Simulation summary

monoclinic Cr$_{2}$GaO$_{8}$Rb (#12), F$_\text{O}$ defect, 4i site, fractional coordinates 0.32, 0, 0.88, in equilibrium with the competing phases the host would decompose into | r²SCAN with HSE06 band edges (remark: further charges may be stable) | defect formation energy with E$_{F}$ halfway between the VBM and CBM 0.66 eV
CuAu-I ordered As$_{2}$GaIn, Mg$_\text{In}$ defect, optimal growth conditions for forming the defect | r²SCAN+rVV10 with HSE06 band edges | defect formation energy with E$_{F}$ halfway between the VBM and CBM 0.44 eV
rock-salt CaO (#225), v$_\text{O}$ defect, optimal growth conditions for forming the defect | r²SCAN with HSE06 band edges (remark: further charges may be stable) | defect formation energy with E$_{F}$ halfway between the VBM and CBM -0.35 eV
tetragonal GeMg$_{2}$P$_{4}$Sn (#82), vanadium incorporated on the tin sublattice, optimal growth conditions for forming the defect | r²SCAN with HSE06 band edges | defect formation energy with E$_{F}$ halfway between the VBM and CBM 1.69 eV
monoclinic La$_{2}$O$_{6}$S (#15), C$_\text{O}$ defect, 8f position, fractional coordinates 0.09, 0.37, 0.79, synthesis conditions most favouring the defect | r²SCAN with HSE06 band edges (remark: further charges may be stable) | defect formation energy with E$_{F}$ halfway between the VBM and CBM 5.11 eV
orthorhombic Mg$_{2}$S$_{2}$SeZn (#36), v$_\text{Se}$ defect, optimal growth conditions for forming the defect | r²SCAN with HSE06 band edges | defect formation energy with E$_{F}$ halfway between the VBM and CBM 2.20 eV
monoclinic N$_{3}$WY (#11), H$_\text{i}$ defect, optimal growth conditions for forming the defect | r²SCAN with HSE06 band edges | defect formation energy with E$_{F}$ halfway between the VBM and CBM 0.20 eV
orthorhombic AuKSe (#63), As$_\text{Se}$ defect, optimal growth conditions for forming the defect | r²SCAN+rVV10 with HSE06 band edges | defect formation energy with E$_{F}$ halfway between the VBM and CBM 1.08 eV
monoclinic CuSe$_{2}$Y (#12), Br$_\text{Se}$ defect, 4i site, fractional coordinates 0.38, 0, 0.71, growth regime where this defect forms most readily | r²SCAN with HSE06 band edges | defect formation energy with E$_{F}$ halfway between the VBM and CBM 1.09 eV
TlGeS2 (Pnma), Cl on S's site, site 4c at 0.01 0.25 0.92, in the growth that favours it most | r²SCAN+rVV10 with HSE06 band edges | defect formation energy with E$_{F}$ halfway between the VBM and CBM 0.56 eV
hexagonal InGaO3 (P63/mmc), In on Ga's site, in the growth that favours it most | r²SCAN with HSE06 band edges | defect formation energy with E$_{F}$ halfway between the VBM and CBM 0.52 eV
rhombohedral Bi$_{2}$S$_{2}$Te (#160), S$_\text{Bi}$ defect, lattice site 3a (0 0 0), growth environment most favourable for its incorporation | r²SCAN+rVV10 with HSE06 band edges | defect formation energy with E$_{F}$ halfway between the VBM and CBM 1.36 eV